DFT results

Compound, Symmetry, Case, Method, Resistivity ρ at 300 K [micro-ohm cm], observed
Mo2AsB, P-6m2, in the Mo2AsP lattice, DFT (PBEsol), 35.4, -
LuCu2Si2, I4/mmm, -, DFT (PBEsol), 9.5, -
D022 TiAl3, I4/mmm, -, DFT (PBEsol), 9.9, "TiAl3 (I4/mmm): resistivity 20 μΩ cm (film, approximate value)"
hexagonal HfB2, -, -1.6% [0001] uniaxial strain, DFT (PBEsol), 4.6, "unstrained HfB2 (hexagonal, P6/mmm): resistivity 8.8 μΩ cm (298 K)"